Simulation summary

We ran DFT (r2SCAN) on ordered Mg₀.₈Hg₀.₂S [No. 87] and found that its unit-cell volume is 369.2 Å³, its number of atoms in the cell is 20 and its volume per atom is 18.46 Å³.
We ran DFT-PBEsol on AgTi₃ [No. 123] and found that its unit-cell volume (4 atoms) is 66.12 Å³.
When Ge₂NSc₂Y₂ [No. 139] is calculated with PET-OMAD-S (machine-learned potential), the unit-cell volume (Z = 2) is 271.7 Å³.
When O₁₂Sc₆W [No. 148] is calculated with PET-OMAD-S+D3(BJ) (machine-learned potential), the volume of the unit cell (hexagonal axes, 57 atoms) is 626.3 Å³.
When rock salt HfN is calculated with DFT-PBE, the volume of the conventional unit cell is 94.19 Å³ and the number of atoms in the cell is 8.
When Al₂GaO₆Rh [No. 146] is calculated with hybrid DFT (HSE06), the volume of the unit cell (hexagonal axes, 30 atoms) is 277.8 Å³.
We ran DFT-PBE on Bi₂CsF₇ [No. 15] and found that its volume of the unit cell is 800.8 Å³ and its number of formula units Z is 4.
When PdY [No. 63] is calculated with DFT-PBEsol, the conventional cell volume is 172.5 Å³ and the number of atoms in the cell is 8.
We ran DFT (r2SCAN) on Ir4Zn5 [I4/mmm] and found that its volume of the unit cell is 251.6 Å³ and its number of atoms in the cell is 18.
We ran MACE-MPA-0 (machine-learned potential) on CoMg₄Rh₃Si₂ [No. 38] and found that its cell volume (Z = 2) is 312.3 Å³.
When NbVWZr [No. 216] is calculated with hybrid DFT (HSE06), the unit cell volume (16 atoms) is 270.9 Å³.
When La2Ni4GeSb3 [P-4m2] is calculated with mBEEF, the volume of the conventional unit cell is 189.2 Å³ and the number of atoms in the cell is 10.